Calculated properties

TaNb5N6 [P-62m]
functional: r²SCAN
unit-cell volume (12 atoms): 127.9 Å³

Gd2Co3Ga9 [Cmcm]
functional: r²SCAN
unit-cell volume: 870.8 Å³
number of atoms in the cell: 56
volume per atom: 15.55 Å³